| Formula | Symmetry | System | Functional | Remark | Result |
|---|---|---|---|---|---|
| K2O7P2Sr | P2_1/c | - | r2SCAN | - | electrons per atom (filled shells, K 3p) 6.0; band centre from the valence band top (filled shells, K 3p) -11.37 eV; electrons per atom (filled shells, P 3p) 1.1; band centre from the valence band top (filled shells, P 3p) -4.61 eV; electrons per atom (filled shells, O 2p) 5.1; band centre from the valence band top (filled shells, O 2p) -2.29 eV |
| Al2AsBa4Ge2P | Pm | - | LDA | doubtful: it includes the strain energy of another functional's geometry | formation energy -0.69 eV per atom |
| GeV2O6 | P-1 | temperature: 300 | Boltzmann equation in the hybrid HSE06 | without scattering by spins | mean lattice thermal conductivity at 300 K by the Boltzmann equation in HSE06 12.77 W/(m K); lattice thermal conductivity in its worst direction at 300 K by the Boltzmann equation in HSE06 7.91 W/(m K); ratio of the best direction's lattice thermal conductivity to the worst's at 300 K by the Boltzmann equation in HSE06 2.43 |
| Cd5HgSSe5 | R3 | neutral H interstitial, 24-atom cell | r2SCAN+D4 | doubtful: the moment doesn't fit the electron count, so bands are partly filled on this k-mesh | net spin moment of the cell 0.778 μB; largest spin moment on one atom 0.177 μB |
| V-phase Ni4Si7Ti4 | - | - | r2SCAN | metallic, and in good metals electrons carry most of the heat | bulk over shear modulus 1.65; longitudinal sound speed 7.86 km/s; transverse sound speed 4.55 km/s; mean sound speed 5.05 km/s; Debye temperature 643 K; minimum lattice thermal conductivity 1.7 W/(m K) |
| AgLa2Zn | Fm-3m | - | r2SCAN | - | permittivity at 633 nm (ε1) -4.4; permittivity at 633 nm (ε2) 16 |
| C19H12CoN4O4 | Cc | - | r2SCAN+rVV10 | - | net magnetic moment 0.07 μB per atom |
| Ca | Im-3m | dilute Si solute | r2SCAN | it replaces Ca | heat of solution from its element -0.04 eV; heat of solution at saturation 1.59 eV; change of volume -52.4 Å³ per solute atom |